crystal  symmetry  system  method  remark  result
Ba₂Ti₄O₉F₂  C2/m  p-type transport  HSE06 + spin-orbit coupling  The holes are so heavy that they may hop rather than move in bands, which the calculation assumes  (PF/τ)_max (300 K) 17 ×10¹⁰ W/(m K² s); (PF/τ)_max (600 K) 23 ×10¹⁰ W/(m K² s); (PF/τ)_max (900 K) 25 ×10¹⁰ W/(m K² s)
CaSc₂O₄  Cmcm  n-type carriers  HSE06 + spin-orbit coupling  -  (PF/τ)_max (300 K) 4.5 ×10¹⁰ W/(m K² s); (PF/τ)_max (600 K) 12 ×10¹⁰ W/(m K² s); (PF/τ)_max (900 K) 23 ×10¹⁰ W/(m K² s)
K2Pt  Fm-3m  electrons  r²SCAN + spin-orbit coupling  The undoped crystal's own electrons and holes change the coefficient by 10 μV/K or more up to 10¹⁸ per cm³ at 900 K, and the second set's often at heavier doping and lower temperature too. Those values hang on the gap, and on giving electrons and holes the same relaxation time. HSE06 gives these bands a gap of 1.79 eV  (PF/τ)_max (300 K) 12 ×10¹⁰ W/(m K² s); (PF/τ)_max (600 K) 33 ×10¹⁰ W/(m K² s); (PF/τ)_max (900 K) 63 ×10¹⁰ W/(m K² s)
BaAgSb  P63/mmc  holes  HSE06 + spin-orbit coupling  -  peak τ-scaled power factor σS²/τ at 300 K under the constraint abs(S) ≥ 100 μV K⁻¹ 1.7 ×10¹⁰ W/(m K² s); peak τ-scaled power factor σS²/τ at 600 K under the constraint abs(S) ≥ 100 μV K⁻¹ 5.1 ×10¹⁰ W/(m K² s); peak τ-scaled power factor σS²/τ at 900 K under the constraint abs(S) ≥ 100 μV K⁻¹ 14 ×10¹⁰ W/(m K² s)
Hf₂Pd₂InBi  I4̄2d  n-type carriers  r²SCAN + spin-orbit coupling  The undoped crystal's own electrons and holes change the coefficient by 10 μV/K or more up to 10¹⁹ per cm³ at 600 K and up to 10²⁰ at 900 K, and the second set's often at heavier doping and lower temperature too. Those values hang on the gap, and on giving electrons and holes the same relaxation time. HSE06 gives these bands a gap of 0.46 eV  (PF/τ)_max (300 K) 13 ×10¹⁰ W/(m K² s); (PF/τ)_max (600 K) 32 ×10¹⁰ W/(m K² s); (PF/τ)_max (900 K) 54 ×10¹⁰ W/(m K² s)
SrAgSeF  P4/nmm  n-type carriers  HSE06 + spin-orbit coupling  -  (PF/τ)_max (300 K) 2.2 ×10¹⁰ W/(m K² s); (PF/τ)_max (600 K) 5.9 ×10¹⁰ W/(m K² s); (PF/τ)_max (900 K) 10 ×10¹⁰ W/(m K² s)
Sn(AsO₄)F  Pnma  n-type carriers  HSE06 + spin-orbit coupling  -  (PF/τ)_max (300 K) 2.6 ×10¹⁰ W/(m K² s); (PF/τ)_max (600 K) 7.2 ×10¹⁰ W/(m K² s); (PF/τ)_max (900 K) 13 ×10¹⁰ W/(m K² s)
PbSe₃  P2₁/m  n-type carriers  HSE06 + spin-orbit coupling  -  peak τ-scaled power factor σS²/τ at 300 K under the constraint abs(S) ≥ 100 μV K⁻¹ 5.4 ×10¹⁰ W/(m K² s)
C₈H₈O₄Zn  P1̄  n-type carriers  HSE06 + spin-orbit coupling  -  (PF/τ)_max (300 K) 4.4 ×10¹⁰ W/(m K² s); (PF/τ)_max (600 K) 8.0 ×10¹⁰ W/(m K² s); (PF/τ)_max (900 K) 9.6 ×10¹⁰ W/(m K² s)
ZrCuSiAs-type LaZnAsO  P4/nmm  holes  r²SCAN + spin-orbit coupling  The undoped crystal's own electrons and holes change the coefficient by 10 μV/K or more up to 10¹⁸ per cm³ at 900 K, and the second set's often at heavier doping and lower temperature too. Those values hang on the gap, and on giving electrons and holes the same relaxation time. r2SCAN usually makes a gap too narrow. HSE06 gives these bands a gap of 1.21 eV  peak τ-scaled power factor σS²/τ at 300 K under the constraint abs(S) ≥ 100 μV K⁻¹ 9.0 ×10¹⁰ W/(m K² s)
ordered GaAs₀.₂₅P₀.₇₅  P4̄3m  n-type carriers  HSE06 + spin-orbit coupling  -  (PF/τ)_max (300 K) 21 ×10¹⁰ W/(m K² s); (PF/τ)_max (600 K) 71 ×10¹⁰ W/(m K² s); (PF/τ)_max (900 K) 130 ×10¹⁰ W/(m K² s)
VN  I4₁md  n-type carriers  HSE06 + spin-orbit coupling  -  peak τ-scaled power factor σS²/τ at 300 K under the constraint abs(S) ≥ 100 μV K⁻¹ 20 ×10¹⁰ W/(m K² s)